First-principles data

ordered SnTe0.2Se0.8 (I4, No. 79), (130) face, terminated by Sn5TeSe4 over Sn5TeSe4, from the bulk band edges
functional: r2SCAN+rVV10
VBM depth below vacuum: 4.2 eV

Ge7Si9 (Pm), (100) surface, ending in Ge3Si over GeSi3, from the bulk band edges
functional: DFT (r2SCAN)
VBM depth below vacuum: 4.9 eV

PbFBr, sheet
functional: hybrid DFT (HSE06)
VBM depth below vacuum: 7.9 eV

o-FeLuO3, (100) face, thickness t = 8.3 Å
functional: r2SCAN+rVV10
VBM depth below vacuum: 4.9 eV

Mg6TiO8 (Fm-3m), (100) surface, ending in Mg2TiO4 over O, from the bulk band edges
functional: hybrid DFT (HSE06)
VBM depth below vacuum: 6.8 eV

NaP15 (P-1, No. 2), (1-11) face, terminated by 3 P over 3 P and 3 P, from the bulk band edges
functional: r2SCAN+rVV10
VBM depth below vacuum: 5.6 eV

Mg2NiTa2O8 (C2/c), (110) surface, ending in O over O, from the bulk band edges
functional: hybrid DFT (HSE06)
VBM depth below vacuum: 7.8 eV

HfInCuS3 (Cmcm, No. 63), (010) face
functional: r2SCAN+rVV10
VBM depth below vacuum: 4.9 eV